Simulation summary

formula & space group & functional & result \\
\hline
AgCuRhMg3Y3 & P-6 & r²SCAN & ΔE_hull 0.0 meV/atom; E_coh 3.70 eV/atom; total DOS at the Fermi energy 0.88 per eV per atom; unenhanced Sommerfeld coefficient γ 18.72 mJ/(mol K²); calculated density 5.18 g cm⁻³ \\
CuTaS2 & P63mc & r²SCAN & ΔE_hull 52 meV/atom; E_coh 5.35 eV/atom; total DOS at the Fermi energy 0.02 per eV per atom; unenhanced Sommerfeld coefficient γ 0.20 mJ/(mol K²); calculated density 7.91 g cm⁻³; formation energy with SOC -0.901 eV/atom \\
SnCo5Sc2B2 & P4/mbm & r²SCAN & ΔE_hull 12 meV/atom; E_coh 5.15 eV/atom; total DOS at the Fermi energy 0.27 per eV per atom; unenhanced Sommerfeld coefficient γ 6.3 mJ/(mol K²); calculated density 7.40 g cm⁻³; formation energy with SOC -0.414 eV/atom \\
ScPt2Al & Pmmm & r²SCAN & ΔE_hull 77 meV/atom; E_coh 5.93 eV/atom; total DOS at the Fermi energy 0.33 per eV per atom; unenhanced Sommerfeld coefficient γ 3.12 mJ/(mol K²); calculated density 12.12 g cm⁻³; formation energy with SOC -1.160 eV/atom \\
CrBa2N3 & Cmce & r²SCAN & ΔE_hull 44 meV/atom; E_coh 4.66 eV/atom; total DOS at the Fermi energy 0.14 per eV per atom; unenhanced Sommerfeld coefficient γ 1.92 mJ/(mol K²); calculated density 5.68 g cm⁻³ \\
Na5PoO6 & C2/m & r²SCAN & ΔE_hull 55 meV/atom; E_coh 3.44 eV/atom; total DOS at the Fermi energy 0.50 per eV per atom; unenhanced Sommerfeld coefficient γ 14.3 mJ/(mol K²); calculated density 4.50 g cm⁻³; formation energy with SOC -1.334 eV/atom \\
Ni5Pt6Zn & Immm & r²SCAN & ΔE_hull 8 meV/atom; E_coh 5.11 eV/atom; total DOS at the Fermi energy 0.80 per eV per atom; unenhanced Sommerfeld coefficient γ 22.7 mJ/(mol K²); calculated density 15.91 g cm⁻³; formation energy with SOC -0.195 eV/atom \\
PtSr & P6_3/mmc & r²SCAN & ΔE_hull 0.0 meV/atom; E_coh 4.64 eV/atom; total DOS at the Fermi energy 0.31 per eV per atom; unenhanced Sommerfeld coefficient γ 1.44 mJ/(mol K²); calculated density 8.53 g cm⁻³; formation energy with SOC -0.844 eV/atom \\
Al4Ru & Cm & r²SCAN & ΔE_hull 47 meV/atom; E_coh 4.57 eV/atom; total DOS at the Fermi energy 0.33 per eV per atom; unenhanced Sommerfeld coefficient γ 3.90 mJ/(mol K²); calculated density 4.66 g cm⁻³ \\
TaCs6P4 & P6_3mc & r2SCAN+rVV10 & ΔE_hull 24 meV/atom; E_coh 3.06 eV/atom; total DOS at the Fermi energy 0.67 per eV per atom; unenhanced Sommerfeld coefficient γ 17.3 mJ/(mol K²); calculated density 4.18 g cm⁻³; formation energy with SOC -0.592 eV/atom \\
AlAu4Ca & Cmcm & r²SCAN & ΔE_hull 80 meV/atom; E_coh 3.75 eV/atom; total DOS at the Fermi energy 0.27 per eV per atom; unenhanced Sommerfeld coefficient γ 3.84 mJ/(mol K²); calculated density 12.17 g cm⁻³; formation energy with SOC -0.528 eV/atom \\
Zn5Cu2NbTi2 & P4/mbm & r²SCAN & ΔE_hull 86 meV/atom; E_coh 3.24 eV/atom; total DOS at the Fermi energy 0.45 per eV per atom; unenhanced Sommerfeld coefficient γ 10.5 mJ/(mol K²); calculated density 7.42 g cm⁻³ \\
Ga2ZnNiBa & P4/mmm & r²SCAN & ΔE_hull 125 meV/atom; E_coh 3.09 eV/atom; total DOS at the Fermi energy 0.36 per eV per atom; unenhanced Sommerfeld coefficient γ 4.20 mJ/(mol K²); calculated density 6.37 g cm⁻³ \\
Ga2Ru2CaC & P4/mmm & r²SCAN & ΔE_hull 0.0 meV/atom; E_coh 5.04 eV/atom; total DOS at the Fermi energy 0.22 per eV per atom; unenhanced Sommerfeld coefficient γ 3.18 mJ/(mol K²); calculated density 7.04 g cm⁻³ \\
Y2AuSn3 & Fmmm & r²SCAN & ΔE_hull 253 meV/atom; E_coh 4.12 eV/atom; total DOS at the Fermi energy 0.42 per eV per atom; unenhanced Sommerfeld coefficient γ 5.94 mJ/(mol K²); calculated density 7.88 g cm⁻³; formation energy with SOC -0.555 eV/atom \\
PtNi3Y2As4 & P-4m2 & r²SCAN & ΔE_hull 92 meV/atom; E_coh 4.78 eV/atom; total DOS at the Fermi energy 0.40 per eV per atom; unenhanced Sommerfeld coefficient γ 9.4 mJ/(mol K²); calculated density 8.49 g cm⁻³; formation energy with SOC -0.840 eV/atom \\